{"compound": "Cs2SnAs2", "space_group": "Ibam", "system": "interstitial H", "method": "the study of a defect in DD-RSH-CAM (on r2SCAN+rVV10's structures)", "defect acceptor ionization energy E_A − E_V from DD-RSH-CAM [eV]": 1.59, "min(E_T − E_V, E_C − E_T) for the deepest defect level in DD-RSH-CAM [eV]": 0.55, "DD-RSH-CAM donor level of H_i below the conduction band minimum [eV]": 0.55}
{"compound": "GaSb-I", "system": "point defect Li(Ga)", "method": "a hydrogen-like model (on r2SCAN+rVV10's band mass)", "remark": "a hydrogen-like estimate", "defect acceptor ionization energy E_A − E_V from DD-RSH-CAM [eV]": 0.02, "min(E_T − E_V, E_C − E_T) for the deepest defect level in DD-RSH-CAM [eV]": 0.06}